TiV₂ (space group I4/mmm) / r²SCAN / field gradient Vzz (Ti): -1.32 ×10²¹ V/m² / field gradient's asymmetry (Ti): 0.71 / quadrupole coupling size (Ti): 7.86 MHz / highest NQR line (Ti): 1.60 MHz / field gradient Vzz (V): 0.55 ×10²¹ V/m² / field gradient's asymmetry (V): 0.21
Nb₃Mo₃Si₂ (space group R32) / r²SCAN / field gradient Vzz (Nb): 6.95 ×10²¹ V/m² / field gradient's asymmetry (Nb): 0.04 / quadrupole coupling size (Nb): 53.8 MHz / highest NQR line (Nb): 8.97 MHz / field gradient Vzz (Mo): 10.5 ×10²¹ V/m² / field gradient's asymmetry (Mo): 0.02